Calculated properties

formula, symmetry, system, method, result
orthorhombic CaCu3PdZn2, #42, -, PBEsol, mean atomic volume 14.8 A^3/atom
monoclinic CsSeO2F, #11, -, r2SCAN+rVV10 shifted to the HSE06 gap, refractive index extrapolated to infinite wavelength 1.65; electronic dielectric constant 2.71; refractive index n (λ = 589 nm) 1.67; long-wavelength refractive-index anisotropy 0.152; birefringence (λ = 589 nm) 0.165; Abbe's number 39
monoclinic AgScSi2O6, #15, temperature: 600 K, r2SCAN, phonon frequency below which 50% of the heat is carried for a grain size of 100 nm 184 1/cm; phonon frequency below which 90% of the heat is carried for a grain size of 100 nm 661 1/cm
Ba2YCu2InO7, P4/mmm, -, r2SCAN, m*_DOS (electrons) 2.7 m_e; 300 K effective density of conduction-band states NC 1.1e+20 cm^-3; energy of the next same-spin conduction band above the lowest conduction band 0.00 eV; hole effective mass mp* 0.53 m_e; density-of-states mass md* for holes 2.9 m_e; Nv at 300 K 1.2e+20 cm^-3